| formula | space group | method | result |
|---|---|---|---|
| In4GaAlAs6 | Cm, #8 | LDA | cell volume V 615.8 Å³; number of atoms in the cell 24 |
| Mo3CrN4 | P-6m2, #187 | GGA-PBEsol | cell volume V 74.63 Å³; number of formula units Z 1 |